{"compound": "PbSbO₂F", "space_group": "P2₁/m, No. 11", "method": "r2SCAN+rVV10", "cell volume V [Å³]": 172.8, "number of formula units Z": 2}
{"compound": "CuY2PSe2", "space_group": "I-4m2", "method": "LAK", "cell volume V (Z = 2) [Å³]": 351.5}
{"compound": "GaIn₂F₅", "space_group": "P4/mmm, No. 123", "method": "DFT-r2SCAN", "cell volume V (Z = 1) [Å³]": 148.4}
{"compound": "Ga₄Pd₄Zr₃", "space_group": "Immm, No. 71", "method": "DFT-r2SCAN", "cell volume V [Å³]": 373.1, "number of atoms in the cell": 22}